r2SCAN meta-GGA gives MgCdNiF6 [P-31c] (remark: another spin order may be lower) a total magnetization of 2.00 μB per formula unit. r2SCAN meta-GGA gives orthorhombic BiBr<sub>4</sub>O<sub>4</sub>Pr<sub>3</sub> [Pmm2] (remark: 4f moments left out) a total magnetization of 0.00 μB per formula unit. r2SCAN+rVV10 gives LuInSe2 [R-3m] a total magnetization of 0.00 μB per formula unit. r2SCAN+rVV10 predicts that o-B<sub>12</sub>C<sub>2</sub>Mg has a total magnetization of 0.00 μB per formula unit. r2SCAN meta-GGA gives hexagonal V<sub>6</sub>N<sub>7</sub> (vanadium nitride) [P-6m2] (remark: the magnetic order is undecided) a total magnetization of 0.85 μB per formula unit. r2SCAN+rVV10 gives tetragonal AgGa<sub>4</sub>P<sub>3</sub>Se<sub>2</sub> [I-4m2] a total magnetization of 0.00 μB per formula unit. r2SCAN+U+rVV10 predicts that triclinic Mn<sub>3</sub>O<sub>12</sub>Si<sub>4</sub> [P-1] has a total magnetization of 0.00 μB per formula unit. r2SCAN meta-GGA gives Hf2Re3Mn [P63/mmc] a total magnetization of 0.00 μB per formula unit.